Q: What does HSE06 give for LiI·H2O in Pmma?
A: The calculated layer band gap is 4.17 eV.

Q: What does r²SCAN give for La6PdAu2 in P21/c, #14?
A: The states at the Fermi level per eV per atom of its element (La 5d) is 1.14, the states at the Fermi level per eV per atom of its element (La 4f) is 0.12, the states at the Fermi level per eV per atom of its element (Pd 4d) is 0.11 and the states at the Fermi level per eV per atom of its element (Au 5d) is 0.059.